DFT results

Q: What does r2SCAN meta-GGA give for Sr3MgIr2O9 (P-3m1, No. 164)?
A: The states at the Fermi level per eV per atom of its element (Sr 4d) is 0.020, the states at the Fermi level per eV per atom of its element (Ir 5d) is 0.57 and the states at the Fermi level per eV per atom of its element (O 2p) is 0.12.

Task: estimate the r2SCAN meta-GGA result for La6Mg23S (Fm-3m, No. 225).
Answer: states at the Fermi level per eV per atom of its element (La 5d) 1.84, states at the Fermi level per eV per atom of its element (La 4f) 0.11 and states at the Fermi level per eV per atom of its element (S 3p) 0.037

Task: estimate the r2SCAN meta-GGA result for MgPd5Pt6 (Immm, No. 71).
Answer: states at the Fermi level per eV per atom of its element (Pd 4d) 1.42 and states at the Fermi level per eV per atom of its element (Pt 5d) 1.61

Q: What does r2SCAN meta-GGA give for Rh3BiTe (Pmc21, No. 26)?
A: The states at the Fermi level per eV per atom of its element (Rh 4d) is 0.71, the states at the Fermi level per eV per atom of its element (Bi 6s) is 0.074, the states at the Fermi level per eV per atom of its element (Bi 6p) is 0.30, the states at the Fermi level per eV per atom of its element (Te 5s) is 0.063 and the states at the Fermi level per eV per atom of its element (Te 5p) is 0.34.

Task: estimate the r2SCAN meta-GGA result for Ca6Ag5 (Immm).
Answer: states at the Fermi level per eV per atom of its element (Ca 3d) 0.77 and states at the Fermi level per eV per atom of its element (Ag 4d) 0.031

Q: What does r2SCAN meta-GGA give for Y5Ni2Al3 (Cmcm, No. 63)?
A: The states at the Fermi level per eV per atom of its element (Y 4d) is 0.92, the states at the Fermi level per eV per atom of its element (Ni 3d) is 0.40 and the states at the Fermi level per eV per atom of its element (Al 3p) is 0.42.

Q: What does r2SCAN+U give for YCu3O4 (Pm-3n, No. 223)?
A: The states at the Fermi level per eV per atom of its element (Y 4d) is 0.011, the states at the Fermi level per eV per atom of its element (Cu 3d) is 0.37 and the states at the Fermi level per eV per atom of its element (O 2p) is 0.12.

Q: What does r2SCAN meta-GGA give for MoPd2Au2 (P-3m1, No. 164)?
A: The states at the Fermi level per eV per atom of its element (Mo 4d) is 1.77, the states at the Fermi level per eV per atom of its element (Pd 4d) is 0.80 and the states at the Fermi level per eV per atom of its element (Au 5d) is 0.11.

Task: estimate the r2SCAN meta-GGA result for Mg8Pd2Ag (C2/m).
Answer: states at the Fermi level per eV per atom of its element (Pd 4d) 0.10 and states at the Fermi level per eV per atom of its element (Ag 4d) 0.026

Task: estimate the r2SCAN meta-GGA result for YNi3Ga2 (Cmmm, No. 65).
Answer: states at the Fermi level per eV per atom of its element (Y 4d) 0.66, states at the Fermi level per eV per atom of its element (Ni 3d) 0.77, states at the Fermi level per eV per atom of its element (Ga 4s) 0.037 and states at the Fermi level per eV per atom of its element (Ga 4p) 0.47

Q: What does r2SCAN+rVV10 give for Rb2IrBr2Cl4 (I4/mmm, No. 139)?
A: The states at the Fermi level per eV per atom of its element (Ir 5d) is 2.87, the states at the Fermi level per eV per atom of its element (Br 4p) is 0.46 and the states at the Fermi level per eV per atom of its element (Cl 3p) is 0.32.

Q: What does r2SCAN+rVV10 give for MnNbS4 (C2/m, No. 12)?
A: The states at the Fermi level per eV per atom of its element (Mn 3d) is 0.35, the states at the Fermi level per eV per atom of its element (Nb 4d) is 0.73 and the states at the Fermi level per eV per atom of its element (S 3p) is 0.19.

Task: estimate the r2SCAN meta-GGA result for SrRh6SiSb3 (P-6m2, No. 187).
Answer: states at the Fermi level per eV per atom of its element (Sr 4d) 0.16, states at the Fermi level per eV per atom of its element (Rh 4d) 0.45, states at the Fermi level per eV per atom of its element (Si 3p) 0.14, states at the Fermi level per eV per atom of its element (Sb 5s) 0.026 and states at the Fermi level per eV per atom of its element (Sb 5p) 0.23

Q: What does r2SCAN meta-GGA give for Mn2Pt8Zn (C2/m)?
A: The states at the Fermi level per eV per atom of its element (Mn 3d) is 0.22, the states at the Fermi level per eV per atom of its element (Pt 5d) is 0.80 and the states at the Fermi level per eV per atom of its element (Zn 3d) is 0.009.

Q: What does r2SCAN meta-GGA give for TiVPt14 (P4/mmm, No. 123)?
A: The states at the Fermi level per eV per atom of its element (Ti 3d) is 0.55, the states at the Fermi level per eV per atom of its element (V 3d) is 1.55 and the states at the Fermi level per eV per atom of its element (Pt 5d) is 0.97.

Task: estimate the r2SCAN meta-GGA result for Pt2Ag5 (C2/m).
Answer: states at the Fermi level per eV per atom of its element (Pt 5d) 0.35 and states at the Fermi level per eV per atom of its element (Ag 4d) 0.045